Computed values

## Zr-Ir compound ZrIr (Pm-3m)
r2SCAN results
cell volume: 35.84 Å³
number of atoms in the cell: 2

## B2 SrCd
CHGNet 0.3.0 (machine-learned potential) results
cell volume: 67.74 Å³
number of formula units Z: 1